formula; symmetry; theory; ratio of the second-greatest to the greatest of the three principal plasma energies; share of sunlight that a flat surface absorbs [%]; transmittance of daylight through a film 10 nm thick [%]; plasmonic quality −ε1/ε2 at 633 nm; reflectance at 633 nm [%]; contrast of the reflectance between polarisations at 633 nm [points]
monoclinic V5Te8 (vanadium telluride); No. 12; r2SCAN+rVV10; 0.97; 58; 30; 0.00; 40; 5